At the r²SCAN shifted to the HSE06 gap level, Hg3AsO4 in P21/c shows a refractive index at 589 nm (along a) of 2.33, a refractive index at 589 nm (along b) of 2.49 and a refractive index at 589 nm (perpendicular to the ab plane) of 2.52.
At the r2SCAN meta-GGA level, Al3BN2P2 in Cm (at the lattice parameters of Al3BN2As2) (remark: without LO-TO splitting) shows a highest zone-center phonon frequency of 714 cm⁻¹.
At the WC level, AlCoY2(110) surface in P4/mmm (9.6 Å thick layer) (remark: doubtful: it includes the strain energy of another functional's geometry) shows a surface energy of 1.50 J/m².
According to r2SCAN meta-GGA, F2OSeTb2 in P6_3/m has a static dielectric constant of 13.4.
According to r²SCAN+U, AuCdEu in Pnma has a mean spins with what they induce (Eu) of 7.21 μB.
At the DFT (PBEsol) level, BiIPb2 in R-3m shows a shear modulus (Hill average) of 17.71 GPa, a Young's modulus (Hill average) of 45.37 GPa, an elastic constant C11 of 60.31 GPa, an elastic constant C12 of 21.24 GPa, an elastic constant C13 of 26.44 GPa and an elastic constant C33 of 44.08 GPa.
According to r²SCAN+rVV10, Br3IPdRb2 in Amm2 has an energy above hull of 22 meV/atom, a cohesive energy of 2.99 eV/atom, a density of 4.07 g/cm³ and a formation energy with spin-orbit coupling of -1.264 eV/atom.
According to r2SCAN meta-GGA, CaSc3Pt8 in R3m has a volume of 17.7 Å³ per atom.
According to r2SCAN meta-GGA, the (110) surface of chalcopyrite LiInS2 in I-42d has an adsorption energy of whole H2 in r2SCAN of -0.10 eV.
According to r2SCAN meta-GGA, Au3Ge4La2Ni in P-4m2 has an absorption of a small sphere in water (400 to 700 nm) of 18 μm²/μm³ and an absorption of a small sphere in water (700 to 1350 nm) of 6.4 μm²/μm³.
At the r²SCAN+rVV10 level, CrP2Se7Tl in C2 shows a Neel temperature of 12 K, a mean field temperature of 22 K, a Curie Weiss temperature of -25 K, a magnon bandwidth of 5.7 meV and a fastest magnon speed of 3.1 km/s.
At the r2SCAN meta-GGA level, AlCuNi2 in Fm-3m shows a mean Bader charge (Ni) of -0.89 e, a mean Bader charge (Cu) of -0.11 e and a mean Bader charge (Al) of 1.88 e.